Calculated properties

HSE06 hybrid DFT predicts that tricalcium divanadate (Ca3V2O8) in No. 64 (remark: with a line 73% as strong at 341 cm⁻¹) has a position of the strongest Raman peak (HSE06) of 892 1/cm.